Simulation summary

Formula	Space group	Case	Functional	Remark	Result
Cu6TiGeTa6O22	R-3	-	r²SCAN+U	-	modulus of rigidity 57 GPa; modulus of elasticity in tension 158 GPa
CaAgPO4	Cmcm	-	r²SCAN	-	electron Fröhlich coupling constant 2.32; polaronic binding energy of a conduction electron 125 meV; polaron effective mass m*_p (electron) 0.69 m₀; Fröhlich coupling constant α for holes 5.34; hole polaron binding energy 295 meV; effective longitudinal optical phonon frequency 52 meV
tetragonal Co1 Ga2 Mn1(001) slab	P4/mmm	terminated by a half-occupied layer of Mn, with Ga beneath	r²SCAN	-	E_vac − E_F 3.79 eV
tetragonal Co1 Nb2 Rh5	I4/mmm	-	RPA@r²SCAN	-	E_f -0.47 eV/atom
orthorhombic Ga1 N1 O2 Zn2	Cmc21	missing Zn atom	DD-RSH-CAM	further charges may be stable	E(2+/+) - E_VBM 0.53 eV; E_CBM - E(2+/+) 3.00 eV; E(+/−) - E_VBM 1.22 eV; E_CBM - E(+/−) 2.31 eV; E(−/2−) - E_VBM 3.27 eV; E_CBM - E(−/2−) 0.26 eV
monoclinic Cu3 Ga1 In2 O6	C2/m	-	r²SCAN+U	-	E_f -1.46 eV/atom
orpiment (As2S3)	-	H interstitial defect	r²SCAN+rVV10 with HSE06 band edges	-	FWHM at 300 K of the luminescence from electron capture by a centre of charge 0 0.45 eV
F-43m GaSb(110) on I-42d CuGaTe2(110)	-	-	HSE	-	barrier height for holes going from GaSb to CuGaTe2 0.36 eV
BaMnSbF	P4/nmm	at 300 K	r²SCAN+rVV10	-	cubic force at classical thermal amplitudes (% of harmonic) 22; percent of heat-carrying phonon scattering due to four-phonon processes 7; coherences' conductivity κ_C as a percentage of total lattice thermal conductivity 1
monoclinic Ag2 Si1 Te3	P21/c	-	r²SCAN+rVV10	-	bulk modulus 35 GPa
La2SiO4Se	Pbcm	-	r²SCAN	-	high-frequency dielectric constant 4.85; ionic contribution to the dielectric constant 20.5; optical refractive index 2.20; double refraction 0.016; electronic zero-frequency reflectivity R(0) 0.141; electronic polarisability 17.4 Å³ per formula unit
Rb3TlU2Te6	C2/m	-	r²SCAN+rVV10	-	VB1–VB2 splitting in the spin channel of the VBM 0.05 eV
In2Al4N3As3	P3m1	on the lattice of In2Al4N3P3	r²SCAN	-	wavenumber of the lowest-lying optical phonon at the Brillouin zone centre (negative if imaginary) 37.22 cm^-1
orthorhombic Al2 O5 Ti1	Cmc21	CB electrons	r²SCAN with spin–orbit coupling	-	S at carrier concentration 1e+18 cm⁻³ and T = 300 K -737 μV K⁻¹; S at carrier concentration 1e+19 cm⁻³ and T = 300 K -539 μV K⁻¹; S at carrier concentration 1e+20 cm⁻³ and T = 300 K -342 μV K⁻¹; S at carrier concentration 1e+21 cm⁻³ and T = 300 K -151 μV K⁻¹
BaHf(AsO4)2	C2/m	holes	r²SCAN with spin–orbit coupling	-	(S²σ/τ)_max at T = 300 K 15 ×10¹⁰ W/(m K² s); (S²σ/τ)_max at T = 600 K 25 ×10¹⁰ W/(m K² s); (S²σ/τ)_max at T = 900 K 29 ×10¹⁰ W/(m K² s)
tetragonal Ba1 Te2	I4/mcm	-	GW (G0W0@r²SCAN)	-	calculated energy gap 1.57 eV
tetragonal Cu1 Ga2 O4	P4122	-	r²SCAN	-	total magnetic moment per atom 0.00 Bohr magnetons per atom
Mg3InGa12	P4/mmm	-	r²SCAN	-	plasma frequency 8.21 eV; root-mean-square Fermi velocity 11.8 ×10⁵ m/s; λ × ρ_0 9.15 ×10⁻¹⁶ Ω m²; minimum plasma energy ħω_p 7.42 eV; maximum plasma frequency 8.58 eV; resistivity–mean free path product along the best axis 8.48 ×10⁻¹⁶ Ω m²
Bi2GeTe4	R-3m	-	r²SCAN+rVV10	-	electron density-of-states effective mass 0.70 m₀; conduction-band effective DOS at 300 K 1.5e+19 cm⁻³; energy offset of the second conduction band from the first 0.02 eV; effective mass of holes 0.25 m₀; valence band DOS mass 0.34 m₀; effective DOS N_v (T = 300 K) 5e+18 cm⁻³
rhombohedral LaOF	R-3m	-	r²SCAN	-	average on-site force constant of La 207 N/m; average on-site force constant of O 133 N/m; average on-site force constant of F 75 N/m
M-SbOF	-	-	r²SCAN and r²SCAN+rVV10	-	maximum polar-mode LO frequency ω_LO 697 cm^-1
rhombohedral Al2 Li2 Pt1	R-3m	-	r²SCAN	-	average partial charge on lithium by Bader partitioning 0.84 e; average partial charge on platinum by Bader partitioning -4.09 e; average partial charge on aluminum by Bader partitioning 1.20 e
tetragonal Ir1 Pt3 Si4 Sr2	P-4m2	-	r²SCAN	-	shortest Pt–Si bond length 2.45 Å; shortest Ir–Si bond length 2.48 Å; shortest Sr–Pt bond length 3.21 Å
hexagonal Fe1 In1 La3 S7(10-10) slab	P63	terminated by a half-occupied layer of Fe, with S, S, S, La, LaS, InS, La, S, S, S, S, La, InS, LaS, La, S, S, S, 2 Fe and S beneath	r²SCAN	-	local magnetic moment of the topmost Fe atoms 3.09 μ_B
FeNi4Pt4	I4/mmm	-	r²SCAN	-	electronic density of states N(E_F) with SO coupling 0.59 per eV per atom; SOC-corrected cohesive energy 5.02 eV/atom
trigonal ordered BeCdS1.5Se0.5	P3m1	-	GGA-PBEsol	-	E_f -0.66 eV/atom
orthorhombic ordered Mg0.5Zn0.5Se	Pmc21	Al atom occupying a Zn lattice site	HSE	-	E(+/0) - E_VBM 2.96 eV; donor ionization energy (+/0) 0.04 eV
Cs4GeSiS6	Cm	-	HSE	-	calculated minimum direct energy gap 3.71 eV; calculated band-gap energy (incl. SOC) 3.67 eV
triclinic Ga2 S2 Te2 Zn1	P1	-	r²SCAN with spin–orbit coupling	-	σ/τ at zero doping and T = 900 K 8.4e-05 ×10¹⁸ per Ω m s
Y2Si	I4/mmm	-	r²SCAN	-	E_f -0.61 eV/atom
Ge	P43212	+1.12% shear strain between [110] and [001]	HSE	-	calculated energy gap 0.93 eV
hexagonal C2 In1 Nb4 Ni1	P-6m2	-	r²SCAN	-	principal component of the electric field gradient at the nickel site -4.01 ×10²¹ V/m²; Ni quadrupolar asymmetry parameter η_Q 0.00; magnitude of the Ni quadrupole coupling constant 15.7 MHz; highest zero-field quadrupole resonance frequency of the Ni nuclei 7.86 MHz; principal component of the electric field gradient at the indium site -20.3 ×10²¹ V/m²; In quadrupolar asymmetry parameter η_Q 0.00